According to r2SCAN, L21 Co₂ZrSn has a shear modulus of 88 GPa and a Young's modulus of 222 GPa.

At the r2SCAN level, Sr₂IrPdGa₄ (space group Amm2, orthorhombic) shows a states at Fermi level with spin-orbit coupling of 0.47 per eV per atom.

At the r2SCAN level, Zr₃Mn₂Pt (space group P4/mmm, tetragonal) shows a plasma frequency of 3.75 eV, a rms Fermi velocity of 3.18 ×10⁵ m/s, a resistivity times mean free path of 11.9 ×10⁻¹⁶ Ω m², a lowest plasma frequency of 1.40 eV, a highest plasma frequency of 4.49 eV and a resistivity times mean free path along best axis of 8.41 ×10⁻¹⁶ Ω m².

At the r2SCAN shifted to the HSE06 gap level, Cu2BeBr4 (space group I-42m) shows an onset of direct absorption at 1 per μm of 3.68 eV, a calculated onset above band gap of 0.06 eV, an onset of direct absorption at 10 per μm of 5.06 eV, a direct absorption at 589 nm of 0.00 per μm and an efficiency of an ideal solar cell 0.5 μm thick by direct absorption of 0.6 %.

According to r2SCAN, calcium tantalum oxynitride (CaTaO₂N) (space group Pmc2₁, orthorhombic) has an electron Frohlich coupling of 1.82, an electron polaron binding of 145 meV, an electron polaron mass of 1.1 m_e and a mean longitudinal polar phonon of 78 meV.

At the r2SCAN level, SrIrPdSi₂ (space group I4̄m2, tetragonal) shows a nearest neighbours (Ir–Si) of 2.43 Å, a nearest neighbours (Pd–Si) of 2.43 Å and a nearest neighbours (Sr–Si) of 3.25 Å.

At the r2SCAN+U level, spinel Li₂ZnMn₃O₈ shows a shear modulus of 71.1 GPa, a Young's modulus of 183 GPa, a Poisson ratio of 0.29, a density of 4.55 g/cm³, a hydrostatic bulk modulus of 142 GPa and a universal anisotropy index of 0.44. Measurements on Li2ZnMn3O8 (ordered spinel) find a density of 4.5 g/cm³ (X-ray density).

At the r2SCAN+rVV10 level, IrIn₁₅Sb₁₆ (space group I4̄m2, tetragonal) shows a density of 5.89 g/cm³, an energy above competing phases of 74 meV/atom, a cohesive energy of 3.02 eV/atom and a states at Fermi level of 0.15 per eV per atom.

According to r2SCAN+rVV10, C₄H₁₂AgNSe₅ (space group Cc, monoclinic) has a nearest neighbours (C–H) of 1.09 Å, a nearest neighbours (C–N) of 1.49 Å, a nearest neighbours (Se–Se) of 2.34 Å and a nearest neighbours (Ag–Se) of 2.63 Å.

According to r2SCAN+U, CsRa2Cr2F11 (space group I4/mmm) has an energy above hull of 0.0 meV/atom, a density of 5.16 g/cm³ and a formation energy with spin-orbit coupling of -3.526 eV/atom.

According to r2SCAN+U, AgCoIrF₆ (space group P3̄1c, trigonal) has a formation energy of -1.7 eV per atom.

According to HSE06, Ca₄SnGeP₄ (space group Cm, monoclinic) (remark: doubtful: it includes the strain energy of another functional's geometry) has an energy of mixing from Ca2GeP2 and Ca2SnP2 in the Cmc21 structure of 5.377 meV/atom.

At the HSEsol level, Y₂RuPdZn (space group Imm2, orthorhombic) (on the lattice of Y2RuNiZn) shows a calculated band gap of 0.0 eV.

At the r2SCAN shifted to the HSE06 gap+SOC level, RbPbInCl₄ (space group I4mm, tetragonal) shows a refractive index at 589 nm (across c) of 2.09 and a refractive index at 589 nm (along c) of 2.03.

At the r2SCAN+U level, RbMn₂PuI₈ (space group P3̄, trigonal) shows a formation energy of -1.2 eV per atom.

At the PBEsol level, Pb₄GeSn₃ (space group Cmm2, orthorhombic) (+3.6% uniaxial strain along [001], other dimensions held) shows a density of states within about 0.2 eV of the Fermi level of 0.227 states/eV per atom, an energy relative to the unstrained cell of 7.099 meV/atom and a uniaxial stress, positive in tension of 1.620 GPa.

At the vdW-DF-cx level, Ta₂W₃IrAl₂ (space group P4mm, tetragonal) (remark: doubtful: it includes the strain energy of another functional's geometry) shows a formation energy of -0.1 eV per atom.

At the r2SCAN shifted to the HSE06 gap level, CoSF (space group P2/m, monoclinic) shows a refractive index at 589 nm (at 18° from c) of 2.38, a refractive index at 589 nm (along b) of 2.84 and a refractive index at 589 nm (at 11° from a) of 3.20.

At the r2SCAN+rVV10 level, Cs₂Li₄BiAs (space group Pmm2, orthorhombic) shows a formation energy of -0.7 eV per atom.

According to HISS, neutral gold on the silver site (AuAg) in Au₅Ag₄Zn₄ (space group P1̄, triclinic) (26-atom cell) (remark: doubtful) has a density of states within about 0.4 eV of the Fermi level of 0.261 states/eV per atom.

According to r2SCAN+SOC, Zn₂Pt₃O₈ (space group C2/m, monoclinic) has a undoped Seebeck coefficient with scattering by density of states (900 K) of -515 μV/K.

According to r2SCAN, CaCuF₄ (space group I4/mcm, tetragonal) (at 300 K) has a lattice thermal conductivity (a) of 5.0 W/(m K), a lattice thermal conductivity (b) of 5.0 W/(m K) and a lattice thermal conductivity (c) of 5.4 W/(m K).

According to r2SCAN, Rb₂AmTa₂O₇ (space group I4/mmm, tetragonal) has a calculated band gap with spin-orbit coupling of 0.06 eV.

According to r2SCAN+rVV10, SrSb₂Se₄ (space group Cmcm, orthorhombic) has a hole mass (along a) of 0.32 m_e, a hole mass (along c) of 0.43 m_e and a hole mass (along b) of 0.47 m_e.

According to PBEsol, Nb₂W₃TiC₆ (space group P4mm, tetragonal) has a formation energy of -0.3 eV per atom.

At the r2SCAN level, ScNiAs₂ (space group I4/mmm, tetragonal) shows a magnetic moment of 0.0 μB per atom.

At the LDA level, C₇H₃ClN₂O₂ (space group P1̄, triclinic) (at 1.5 GPa) (remark: doubtful) shows a hole mass (harmonic mean over directions) of 3.488 m_e.

According to r2SCAN+rVV10 with HSE06 band edges, Al on Sn's site in MgSnSb2 (space group I-42d) (in the growth that favours it most) has a formation energy with Fermi level at valence band top (charge 0) of 0.72 eV and a formation energy with Fermi level at valence band top (charge -1) of 0.74 eV.

At the r2SCAN+rVV10 level, CsK₂TeF (space group P4/mmm, tetragonal) shows an energy above hull of 50 meV/atom, a cohesive energy of 3.12 eV/atom, a density of 3.66 g/cm³ and a formation energy with spin-orbit coupling of -1.915 eV/atom.

At the r2SCAN+rVV10 level, the (11̄0) facet of C₂₆H₂₀N₄O₁₈Tb₂ (space group P1̄, triclinic) (terminated by H (out of C₂H₂O), with H, O (out of CO), H (out of CH), H (out of HO), O (out of HO), C (out of CH), C (out of CO), O, C₂HO (out of C₂H₂O) and C beneath, from the bulk band edges) (remark: 4f levels left out) shows a surface electron affinity of 3.4 eV.

At the r2SCAN level, K₂Lu₄TaNbO₁₂ (space group Cm, monoclinic) shows a mean electronic relative permittivity of 3.859 and a long-wavelength refractive index (mean over directions) of 1.964.

At the r2SCAN with HSE06 band edges level, niobium substituting for titanium (NbTi) in Lu₂Ti₄O₁₁ (space group C2/c, monoclinic) (site 8f at 0.03 0.48 0.4) shows a zero phonon line (hole capture at charge 0) of 3.98 eV, a relaxation energy (hole capture at charge 0) of 0.94 eV, a mean phonon energy (hole capture at charge 0) of 69 meV, a lower bound on the Huang Rhys factor (hole capture at charge 0) of 13.6, a classical barrier to nonradiative capture (hole capture at charge 0) of 2.43 eV and an emission peak if radiative (hole capture at charge 0) of 3.03 eV.